formula & space group & functional & magnetic moment per formula unit [μB] \\
\hline
monoclinic ZnHgCuAgBr$_6$ & C2 & r2SCANh & 0.00 \\